KRbLaBiSe4 (P2/m) was studied in vdW-DF3-opt1, where its energy of mixing from Rb2LaBiSe4 and K2LaBiSe4 in the P2/m structure equals 6.318 meV/atom.